Calculated properties

cubic ordered Ge0.75Sn0.25 (Fm-3m) by PET-OMat-S (machine-learned potential) => volume of the conventional unit cell 346.9 Å³, number of atoms in the cell 16
orthorhombic BaGa2Se4 (Cccm) by DFT-r2SCAN => volume of the conventional unit cell 823.5 Å³, number of formula units Z 4
monoclinic BeP2O6 (C2) by PBE0 => volume of the conventional unit cell (Z = 2) 204.1 Å³
ScTi9N9 (P-1) by DFT-r2SCAN => volume of the conventional unit cell 192.3 Å³, number of atoms in the cell 19, volume per atom 10.12 Å³
monoclinic MnVO4 (P2_1/c) by DFT-PBE => volume of the conventional unit cell (Z = 2) 119.0 Å³, volume per atom 9.913 Å³
HgZn4S5 (I-4m2) by DFT (LDA) => volume of the conventional unit cell 395.9 Å³, number of formula units Z 2, volume per atom 19.80 Å³
orthorhombic Rb2Ag2ZrSe4 (C222) by DFT-r2SCAN => volume of the conventional unit cell (Z = 2) 548.1 Å³
orthorhombic Sc2AlN3 (Pmmm) by DFT-r2SCAN => volume of the conventional unit cell (12 atoms) 125.4 Å³
double perovskite NaLa2RuO6 by DFT-r2SCAN => volume of the conventional unit cell 266.4 Å³, number of formula units Z 2, volume per atom 13.32 Å³
hexagonal CaMg9Co2 (P6/mmm) by DFT-PBE => volume of the conventional unit cell (12 atoms) 270.0 Å³
KNa2ZnH5 (Immm) by r2SCAN+D4 => volume of the conventional unit cell 228.5 Å³, number of atoms in the cell 18, volume per atom 12.70 Å³
trigonal LiGaSSe (P3m1) by PBE+D3(BJ) => volume of the conventional unit cell (Z = 2) 167.7 Å³
hexagonal Li4Cu6PS5 (P-6m2) by DFT-r2SCAN => volume of the conventional unit cell 249.4 Å³, number of atoms in the cell 16, volume per atom 15.59 Å³
orthorhombic InSnSeCl (Pmn2_1) by optB86b-vdW => volume of the conventional unit cell (Z = 2) 220.4 Å³
rhombohedral Pt3Au2Ga2 (R-3m) by DFT-r2SCAN => volume of the conventional unit cell (hexagonal axes, Z = 3) 347.3 Å³, volume per atom 16.54 Å³
tetragonal PdPb2 (I4/mcm) by SevenNet-l3i5 (machine-learned potential) => volume of the conventional unit cell 293.3 Å³, number of formula units Z 4, volume per atom 24.44 Å³
Zn4GeSiO8 (I-4) by DFT (LDA) => volume of the conventional unit cell 312.3 Å³, number of atoms in the cell 28
orthorhombic CuAl (Amm2) by DFT-r2SCAN => volume of the conventional unit cell 175.5 Å³, number of atoms in the cell 12
ScNbO4 (C2/c) by DFT-r2SCAN => volume of the conventional unit cell (24 atoms) 264.2 Å³
hexagonal Tb5NiPb3 (P6_3/mcm) by DFT-PBE => volume of the conventional unit cell 494.3 Å³, number of atoms in the cell 18
IrSbSe4 (C2/m) by r2SCAN+rVV10 => volume of the conventional unit cell 286.4 Å³, number of atoms in the cell 12, volume per atom 23.87 Å³
cubic LiWS2 (F-43m) by DFT-r2SCAN => volume of the conventional unit cell 966.4 Å³, number of atoms in the cell 64
Zn2OS (I-42d) by DFT-HSE06 => volume of the conventional unit cell 247.2 Å³, number of atoms in the cell 16, volume per atom 15.45 Å³
hexagonal Pd2CdZn6 (P-62m) by r2SCAN+SOC => volume of the conventional unit cell 135.5 Å³, number of atoms in the cell 9, volume per atom 15.05 Å³
orthorhombic Eu2BeSi3 (Imm2) by DFT-r2SCAN => volume of the conventional unit cell 236.9 Å³, number of atoms in the cell 12
hexagonal CaZn5 (P6/mmm) by DFT-PBE => volume of the conventional unit cell 107.1 Å³, number of atoms in the cell 6
tetragonal PtAu3 (P4/mmm) by HISS => volume of the conventional unit cell 67.27 Å³, number of atoms in the cell 4
hexagonal Sn2GeSi (P-6m2) by r2SCAN+SOC => volume of the conventional unit cell 223.5 Å³, number of formula units Z 2
K2BiNbO6 (R-3) by DFT-r2SCAN => volume of the conventional unit cell (hexagonal axes) 967.2 Å³, number of atoms in the cell 60
orthorhombic PdPS (Pbcn) by r2SCAN+rVV10 => volume of the conventional unit cell 434.6 Å³, number of formula units Z 8, volume per atom 18.11 Å³
cubic Rb2MgGeBr6 (Fm-3m) by r2SCAN+rVV10 => volume of the conventional unit cell 1254 Å³, number of formula units Z 4, volume per atom 31.35 Å³
tetragonal Pb5OS4 (I4/mmm) by DFT-PBEsol => volume of the conventional unit cell (Z = 2) 480.9 Å³